Calculated properties

## Cr3 O5 Rb1 (C2/m)
r²SCAN+U results
V_zz at the Rb nucleus: -8.48 ×10²¹ V/m²
η_Q(Rb): 0.19
Rb NQCC (absolute value): 27.4 MHz
frequency of the uppermost Rb NQR line: 13.8 MHz

## C6H34B20N2O2 (P-1)
r²SCAN+rVV10 results
E_f: -0.2 eV/atom

## cubic double perovskite Sr2MgTeO6 (Fm-3m)
DFT-r2SCAN results
Bader partial charge averaged over Sr sites: 1.64 e
Bader partial charge averaged over Mg sites: 1.77 e
Bader partial charge averaged over Te sites: 3.48 e
Bader partial charge averaged over O sites: -1.42 e

## Pd1 S6 Ta1 Y2 (P21/m)
r²SCAN+rVV10 results
average volume per atom: 20 A^3/atom